Computed values

## ZnInSbTe (Pmn2₁)
r2SCAN+rVV10 with independent particles and HSE06's gap, where absorption reaches 1 per μm results
photon energy at α = 1 × 10⁴ cm⁻¹: 1.26 eV

## BaBeS₂ (I4̄m2)
r2SCAN+rVV10 with independent particles and HSE06's gap, where absorption reaches 1 per μm results
photon energy at α = 1 × 10⁴ cm⁻¹: 2.32 eV

## Na5HfAs3 (P21/c)
an independent-particle absorption spectrum (r2SCAN, shifted to HSE06's gap) results
remark: by direct transitions alone, 0.20 eV above the indirect gap
photon energy at α = 1 × 10⁴ cm⁻¹: 1.77 eV

## Si₂P₄O₃F₂ (P2₁)
r2SCAN+rVV10 with independent particles and HSE06's gap, where absorption reaches 1 per μm results
remark: by direct transitions alone, 0.05 eV above the indirect gap
photon energy at α = 1 × 10⁴ cm⁻¹: 1.24 eV

## GeTe (I4mm)
r2SCAN with independent particles and optB86b-vdW's gap, where absorption reaches 1 per μm results
remark: by direct transitions alone, 0.19 eV above the indirect gap
photon energy at α = 1 × 10⁴ cm⁻¹: 0.62 eV

## SbIF₂ (Cm)
an independent-particle absorption spectrum (r2SCAN, shifted to HSE06's gap) results
remark: by direct transitions alone, 0.25 eV above the indirect gap
photon energy at α = 1 × 10⁴ cm⁻¹: 3.72 eV

## CaGa₂As₂ (R3̄m)
r2SCAN with independent particles and HSE06's gap, where absorption reaches 1 per μm results
remark: by direct transitions alone, 0.48 eV above the indirect gap
photon energy at α = 1 × 10⁴ cm⁻¹: 0.87 eV

## Mg2MoTe2Cl4 (P3m1)
r2SCAN+rVV10 with independent particles and HSE06's gap, where absorption reaches 1 per μm results
photon energy at α = 1 × 10⁴ cm⁻¹: 1.38 eV